DFT results

r2SCAN predicts that Sr4La5In5Ta2O24 in P-1 has an electronic permittivity by r2SCAN of 4.30.
r2SCAN predicts that Al2MoO6 in P42/mnm has a quadrupole coupling size (Mo) of 2.12 MHz and a highest NQR line (Mo) of 0.569 MHz.
rev-vdW-DF2 gives Te3Y2 in P2/m a magnetic moment of 0.0 μB per atom.
HSEsol predicts that Cs2I4O11 in P21 has a formation energy of -0.7 eV per atom.
r2SCAN gives B4CoZr in Pbam a field gradient Vzz (Zr) of 1.21 ×10²¹ V/m², a field gradient's asymmetry (Zr) of 0.92, a quadrupole coupling size (Zr) of 5.14 MHz, a highest NQR line (Zr) of 1.38 MHz, a field gradient Vzz (Co) of 3.75 ×10²¹ V/m² and a field gradient's asymmetry (Co) of 0.76.
PBEsol gives Ni2CuAl in Pmmm a density of states within about 0.2 eV of the Fermi level of 0.344 states/eV per atom, a mean Fermi velocity of 5.467 10⁵ m/s, a shear modulus (Hill average) of 75.45 GPa, a Young's modulus (Hill average) of 199.5 GPa, a Drude plasma energy (mean over directions) of 5.458 eV and a resistivity times mean free path, ρλ (mean over directions) of 10.66 10⁻¹⁶ Ω m².
r2SCAN gives CuS4Sb2 in Fd-3m an electrons per atom (filled shells, Cu 3d) of 9.6, a band centre from the Fermi level (filled shells, Cu 3d) of -2.38 eV, an electrons per atom (filled shells, Sb 5s) of 1.9, a band centre from the Fermi level (filled shells, Sb 5s) of -8.54 eV, an electrons per atom (filled shells, Sb 5p) of 2.3 and an electrons per atom (filled shells, S 3p) of 4.6.
r2SCAN predicts that Al8MgPt6 in R-3 has a wavelength (dip in reflectance) of 570 nm and a reflectance (dip in reflectance) of 38 %.
optB88-vdW predicts that zinc-blende AlSb (+2.25% shear, axes [110] and [001]) has a calculated smallest direct gap of 1.283 eV. When unstrained AlSb (F-43m) is measured, the smallest direct gap is 2.2 eV.
r2SCAN predicts that Ge4Ir3La2Nb in P-4m2 has an interband ε2 (3 eV) of 12 and an interband ε2 (5 eV) of 9.2.
r2SCAN+U gives ilmenite-type MnNiO3 in R-3 (300 K) a lattice thermal conductivity within one 100 nm grain (a) of 13 W/(m K), a lattice thermal conductivity within one 100 nm grain (b) of 13 W/(m K) and a lattice thermal conductivity within one 100 nm grain (c) of 11 W/(m K).
r2SCAN gives Fe4MnPt3 in Pmm2 (using the MnFe4Ni3 cell parameters) (remark: doubtful) a magnetic moment of 1.0 μB per atom.
r2SCAN+rVV10 predicts that BaAsF in Cmcm has an elastic constant (C11) of 84.4 GPa, an elastic constant (C12) of 44.9 GPa, an elastic constant (C13) of 28.8 GPa, an elastic constant (C22) of 64.9 GPa, an elastic constant (C23) of 26.8 GPa and an elastic constant (C33) of 100 GPa.
r2SCAN gives MgZr2 in Cmcm a wavelength (dip in reflectance) of 550 nm and a reflectance (dip in reflectance) of 55 %.
r2SCAN+rVV10 with HSE06 band edges predicts that a H interstitial defect (H_i) in ordered Cd0.5Zn0.5Te in I-42d has a transition level above valence band (+1/-1) of 1.00 eV and a transition level below conduction band (+1/-1) of 0.88 eV.
r2SCAN+rVV10 with HSE06 band edges predicts that Li3As(10-10) with a Zr(0001) overlayer, coincidence cell 3 (remark: this method failed a lab check: a barrier's change between two metals on one substrate) has an electron barrier of -0.312 eV and a hole barrier of 1.39 eV.
r2SCAN gives MnMo3Ta4 in P4/mmm a states at the Fermi level per eV per atom of its element (Ta 5d) of 0.31, a states at the Fermi level per eV per atom of its element (Mo 4d) of 0.60 and a states at the Fermi level per eV per atom of its element (Mn 3d) of 0.58.
r2SCAN+rVV10 gives monolayer ZrSe2 stacked on monolayer MoSSe a binding energy of 15.8 meV/Å², a spacing of 3.45 Å and an interface dipole of 0.0908 eV.
r2SCAN+rVV10 predicts that a (103)-oriented surface of Ca2Se3Sn in Immm (Ca2Se3Sn-terminated, with Ca2Se3Sn beneath, from the bulk band edges) has a surface electron affinity of 2.5 eV.
r2SCAN predicts that the neutral In vacancy (V_In) in GaInO3 II (In-rich growth conditions) has a unrelaxed formation energy of 10.48 eV and a change of net moment of 1 μB.
r2SCAN with HSE06 band edges predicts that Sb on the Ge site (Sb_Ge) in Ca4GeP4 in P42/nmc (at the chemical potential limit most favorable to the defect) (remark: further charges may be stable) has a formation energy with Fermi level in mid gap of 1.62 eV.
r2SCAN predicts that FeNiRh2 in I4/mmm has a resistivity times mean free path along worst axis of 15.8 ×10⁻¹⁶ Ω m².
r2SCAN+U gives AgNiF6 in P21/c a nearest neighbours (Ni–F) of 1.83 Å and a nearest neighbours (Ag–F) of 2.05 Å.
HSE06 + SOC gives holes in C6H16N2O10Te2V2 in P-1 a highest power factor over relaxation time (300 K) of 7.0 ×10¹⁰ W/(m K² s), a highest power factor over relaxation time (600 K) of 11 ×10¹⁰ W/(m K² s) and a highest power factor over relaxation time (900 K) of 13 ×10¹⁰ W/(m K² s).